Computed values

formula; space group; method; effective LO phonon energy ħω_LO [meV]
AgBiS2; R-3m; r²SCAN; 26
trigonal MoS₃SeW; P3m1; r²SCAN+rVV10 and r²SCAN; 39